Compound; Space group; Method; Bulk modulus K [GPa]
TaW2N3; R32; HSE06; 403